{"compound": "triclinic C₁₄H₁₃AuCl₂N₄O₂", "space_group": "P1̄", "method": "r2SCAN+rVV10", "nearest-neighbour bond length d(N–H) [Å]": 1.01, "nearest-neighbour bond length d(C–H) [Å]": 1.08, "nearest-neighbour bond length d(C–O) [Å]": 1.23, "nearest-neighbour bond length d(C–N) [Å]": 1.33, "nearest-neighbour bond length d(Au–N) [Å]": 2.01, "nearest-neighbour bond length d(Au–Cl) [Å]": 2.29}
{"compound": "monoclinic AlCuSeS", "space_group": "Cc", "method": "DFT-r2SCAN", "√⟨u²⟩ per Cartesian component for Cu at 0 K [Å]": 0.053, "√⟨u²⟩ per Cartesian component for Al at 0 K [Å]": 0.052, "√⟨u²⟩ per Cartesian component for Se at 0 K [Å]": 0.041, "√⟨u²⟩ per Cartesian component for S at 0 K [Å]": 0.050}
{"compound": "triclinic La₂SiC", "space_group": "P1", "method": "DFT-r2SCAN", "volume per atom [Å3/atom]": 24.1}
{"compound": "BaLiSi", "space_group": "P63/mmc", "method": "PET-OMat-S (machine-learned potential)", "remark": "doubtful: it relaxed to a cell whose proportions differ from the given one's by over 8%", "frequency of the lowest Γ-point optical mode (negative values denote imaginary frequencies) [cm-1]": 62.84}
{"compound": "monoclinic GaInS₃", "space_group": "Cc", "method": "DFT-r2SCAN", "ΔE_f [eV/atom]": -0.76}
{"compound": "phosphorene/MoTeSe van der Waals heterostructure", "method": "r2SCAN+rVV10", "binding energy E_b [meV Å⁻²]": 19.3, "interlayer distance [Å]": 3.44, "interfacial dipole [eV]": 0.0367}
{"compound": "tetragonal AuTa₈", "space_group": "I4/mmm", "method": "DFT-r2SCAN", "net spin moment [Bohr magnetons per atom]": 0.00}
{"compound": "HfTaSn", "space_group": "I4/mmm", "method": "DFT-r2SCAN", "Hf 5d partial density of states at the Fermi level per eV per Hf atom": 0.59, "Ta 5d partial density of states at the Fermi level per eV per Ta atom": 0.51, "Sn 5s partial density of states at the Fermi level per eV per Sn atom": 0.004, "Sn 5p partial density of states at the Fermi level per eV per Sn atom": 0.12}
{"compound": "NbGa3", "space_group": "I4/mmm", "system": "holes", "method": "r2SCAN with spin–orbit coupling", "remark": "The undoped crystal's own electrons and holes change the coefficient by 10 μV/K or more up to 10²¹ per cm³ at 300 K, up to 10²¹ at 600 K and up to 10²¹ at 900 K, and the second set's often at heavier doping and lower temperature too. Those values, of which some even have their sign reversed, hang on the overlap, and on giving electrons and holes the same relaxation time. HSE06 gives these bands no gap", "Seebeck coefficient at 900 K and a carrier concentration of 1e+18 cm⁻³ [μV/K]": 7, "Seebeck coefficient at 900 K and a carrier concentration of 1e+19 cm⁻³ [μV/K]": 7, "Seebeck coefficient at 900 K and a carrier concentration of 1e+20 cm⁻³ [μV/K]": 9, "Seebeck coefficient at 900 K and a carrier concentration of 1e+21 cm⁻³ [μV/K]": 29}
{"compound": "NbMo2Se6", "space_group": "Cm", "system": "sheet, 1 layer", "method": "r2SCAN+D3(BJ)", "cleaving energy [J/m^2]": 0.50}
{"compound": "monoclinic trilithium niobate (Li₃NbO₄)", "space_group": "P2/c", "system": "Va_Li center, 2f (0.5, 0.87, 0.25), growth limit minimizing the defect's ΔH_f", "method": "r2SCAN with HSE06 band edges", "remark": "further charges may be stable", "formation energy for E_F in the middle of the band gap [eV]": 0.35}
{"compound": "VSb2", "space_group": "I4/mcm", "method": "r2SCAN+D3(BJ)", "D(E) averaged from about 0.2 eV below to about 0.2 eV above E_F [states/eV per atom]": 0.695}